First-principles data

crystal; space group; functional; remark; result
trigonal Mo₄S₇Se; P3m1, No. 156; GFN1-xTB (tight binding); doubtful: it relaxed to a cell whose proportions differ from the given one's by over 8%; "unit cell volume 218.4 Å³; number of formula units Z 1"
WIrTiAl; F-43m; r²SCAN; -; "cell volume 240.9 Å³; number of atoms in the cell 16"
CaP4; P21/c; PET-OMAD-S+D3(BJ) (machine-learned potential); -; "unit cell volume (10 atoms) 215.1 Å³; volume per atom 21.51 Å³"
cubic AgBC₄P₄; P4̄3m, No. 215; PET-OMAD-S (machine-learned potential); -; "volume of the conventional unit cell (10 atoms) 274.1 Å³; volume per atom 27.41 Å³"